PBEsol predicts that Ga2AlN2As [P3m1, no. 156] has a conventional cell volume of 171.1 Å³ and a number of formula units Z of 2. PET-MAD-S 1.6 (machine-learned potential) predicts that the indium aluminum sulfide InAlS3 [R32, no. 155] has a unit cell volume (hexagonal axes) of 590.5 Å³ and a number of atoms in the cell of 30. PET-OMat-S (machine-learned potential) gives Pb2Sn2Se3Te [Pmm2, no. 25] a unit cell volume of 243.5 Å³, a number of formula units Z of 1 and a volume per atom of 30.43 Å³. r2SCAN+SOC gives In5N3As2 [C2] a volume of the conventional unit cell (Z = 2) of 396.0 Å³. r²SCAN gives the magnesium bismuth nitride Mg3BiN [P63/mmc, no. 194] a cell volume of 521.4 Å³ and a number of formula units Z of 6. PBEsol gives α-quartz SiO2 [P3221] a cell volume V of 116.1 Å³ and a number of formula units Z of 3. LDA predicts that Dy3Ga5O12 [Ia-3d] has a volume of the conventional unit cell (160 atoms) of 1782 Å³ and a volume per atom of 11.14 Å³. r2SCAN+U gives the calcium vanadium oxide Ca4VO5 [I4/m, no. 87] a unit cell volume (Z = 2) of 258.6 Å³ and a volume per atom of 12.93 Å³. r2SCAN+rVV10 gives the magnesium rhodium antimonide Mg3Rh2Sb4 [R3, no. 146] a conventional cell volume (hexagonal axes) of 1210 Å³, a number of atoms in the cell of 54 and a volume per atom of 22.40 Å³. r2SCAN+D4 predicts that Ta3Te4S2 [C2/m, no. 12] has a volume of the unit cell of 459.2 Å³, a number of atoms in the cell of 18 and a volume per atom of 25.51 Å³. r2SCAN+D3(BJ) predicts that the indium gallium bismuth sulfide In3GaBi4S4 [P1, no. 1] has a cell volume V of 352.6 Å³ and a number of formula units Z of 1. r2SCAN+U+rVV10 gives MnInO(AsO4) [C2/c] a volume of the conventional unit cell of 831.4 Å³ and a number of atoms in the cell of 64.